Simulation summary

Compound, Space group, Functional, Result
cerium(III) vanadium(III) oxide, #14, r2SCAN+U, elastic constant (C46) -1.7 GPa
HfNb3, #71, r2SCAN meta-GGA, elastic constant (C11) 226 GPa; elastic constant (C12) 118 GPa; elastic constant (C13) 110 GPa; elastic constant (C22) 201 GPa; elastic constant (C23) 127 GPa; elastic constant (C33) 221 GPa
Rb2Se3, #36, r2SCAN+rVV10 and r2SCAN, elastic constant (C44) 8.8 GPa; elastic constant (C55) 12.7 GPa; elastic constant (C66) 11.8 GPa
YTaO4, P21/c, r2SCAN meta-GGA, elastic constant (C46) -48.8 GPa